According to r2SCAN+rVV10, K2Ce2S5 (Cmce) has a magnetic moment per atom of 0.00 μB per atom. At the r²SCAN level, Sr2ScZrO6 (C2/m) shows a magnetic moment per atom of 0.10 μB per atom. At the HSE06 level, Eu$_{2}$Zn$_{4}$SiGe$_{3}$ (Amm2, no. 38) shows a magnetic moment per atom of 1.41 μB per atom. According to r²SCAN, Mg3MnNi5 (P-3m1) (remark: the magnetic order is undecided) has a magnetic moment per atom of 0.00 μB per atom. At the r²SCAN level, the samarium yttrium copper oxide Sm$_{2}$YCuO$_{5}$ (P2$_{1}$/m, no. 11) (remark: 4f moments left out) shows a magnetic moment per atom of 0.00 μB per atom. At the r2SCAN+U level, the aluminum vanadium oxide Al$_{2}$VO$_{4}$ (P2$_{1}$/m, no. 11) shows a magnetic moment per atom of 0.00 μB per atom. According to r²SCAN, Ta$_{4}$Cr$_{2}$Ge$_{3}$C$_{3}$ (C2/c, no. 15) has a magnetic moment per atom of 0.00 μB per atom. At the r²SCAN level, the cesium mercury cadmium fluoride CsHgCdF$_{6}$ (C2/m, no. 12) shows a magnetic moment per atom of 0.00 μB per atom. At the r2SCAN+rVV10 level, AgGe$_{2}$Br$_{5}$ (C2/m, no. 12) shows a magnetic moment per atom of 0.00 μB per atom. According to r2SCAN+rVV10, the rubidium indium arsenide RbIn$_{2}$As$_{2}$ (C2/m, no. 12) has a magnetic moment per atom of 0.00 μB per atom. According to MGGAC, the chromium molybdenum nitride CrMoN$_{2}$ (P4/mmm, no. 123) has a magnetic moment per atom of 0.76 μB per atom. According to r2SCAN+rVV10, the cadmium aluminum antimonide CdAl$_{3}$Sb$_{5}$ (P1, no. 1) has a magnetic moment per atom of 0.00 μB per atom. According to r²SCAN, the strontium rhodium ruthenium oxide Sr$_{8}$Rh$_{3}$RuO$_{16}$ (I$\bar{4}$, no. 82) has a magnetic moment per atom of 0.17 μB per atom. At the r²SCAN level, the thallium calcium iridium oxide Tl$_{2}$CaIrO$_{6}$ (P2$_{1}$/c, no. 14) shows a magnetic moment per atom of 0.11 μB per atom. According to r2SCAN+rVV10, the platinum tin fluoride PtSnF$_{7}$ (C2/c, no. 15) has a magnetic moment per atom of 0.00 μB per atom. At the WC level, Y2Co4SiGeAs2 (Amm2) shows a magnetic moment per atom of 0.25 μB per atom.